Calculated properties

Tb/Ga2AsSb(001) by r²SCAN => energy per unit interface area -3.72 J/m2
triclinic MgCd5S2Te4 (space group P1), neutral Mg on the Cd site (site 3 of 5), 24-atom cell, chemical potentials of the pure elements by optB86b-vdW (remark: doubtful: it includes the strain energy of another functional's geometry) => ΔE_f -1.2 eV
Ni8Bi8SI (space group P4) by r²SCAN => Ni 3d contribution to N(E_F) in states per eV per Ni atom 0.69, Bi 6s contribution to N(E_F) in states per eV per Bi atom 0.016, Bi 6p contribution to N(E_F) in states per eV per Bi atom 0.32, S 3p contribution to N(E_F) in states per eV per S atom 0.55, I 5p contribution to N(E_F) in states per eV per I atom 0.22
Au(100) (Fm-3m)/Y6WO12(11-20) (R-3) interface, fit 2 by r²SCAN+rVV10 (remark: this method failed a lab check: work of separation) => work of interfacial separation 0.959 J/m2
tetragonal BaMgIn3 intermetallic (space group I-4m2), (100) slab, slab thickness = 7.2 Å by GGA-PBEsol => D(E) averaged from about 0.2 eV below to about 0.2 eV above E_F 0.826 states/eV per atom
rhombohedral Sc2PO (space group R-3m) by r²SCAN => absorption cross section per unit volume of a small sphere in water from 400 to 700 nm 20 μm²/μm³, absorption cross section per unit volume of a small sphere in water from 700 to 1350 nm 16 μm²/μm³
Rb2UO2Se2 (space group C2/m) by r²SCAN+rVV10 => energy above the convex hull 0.0 meV per atom, cohesive energy 4.93 eV/atom, density 5.40 g/cc, E_form (SOC) -2.270 eV/atom
monoclinic chromium titanium selenide CrTiSe3 (space group P21/m) by r²SCAN => ΔE_f -1.1 eV/atom